DFT results

formula, symmetry, system, functional, remark, E_sol relative to the pure solute element [eV]
Ce-In compound Ce3In, Pm-3m, dilute Si impurity, DFT (r2SCAN), it replaces In; with a chemical potential of -1.36 eV for the replaced atom, -1.46